First-principles data

Within optB86b-vdW, LaHfGe in P4/nmm, No. 129 is found to have an E_form of -0.62 eV/atom.

NaCoIO6 in P312, No. 149 was studied in r2SCAN, where its E_form equals -0.89 eV/atom.

Within r²SCAN+rVV10, TaNbS4 in Pmma, No. 51 is found to have an E_form of -1.22 eV/atom.

Sc3C2Br in P63/mmc was studied in r2SCAN, where its E_form equals -1.06 eV/atom.

Within vdW-DF2, C15 TaCo2 is found to have an E_form of -0.19 eV/atom.

InVMo2O8 in P-3m1, No. 164 was studied in r²SCAN+U, where its E_form equals -1.94 eV/atom.

Ag6SbBr12 in R-3 was studied in r²SCAN+rVV10, where its E_form equals -0.40 eV/atom.

HfPd2Al in P63/mmc, No. 194 was studied in r2SCAN, where its E_form equals -0.85 eV/atom.

OsBe4Si in F-43m, No. 216 was studied in r2SCAN, where its E_form equals -0.35 eV/atom.

A15 V3Al was studied in PBEsol, where its E_form equals -0.13 eV/atom.

corundum-type V2O3 was studied in r2SCAN, where its E_form equals -2.63 eV/atom. Measurements on V2O3 (R-3c) find a formation enthalpy of -1226.7 kJ/mol.

Within r²SCAN+SOC, Ag8In3Bi in R3m, No. 160 is found to have an E_form of 0.05 eV/atom.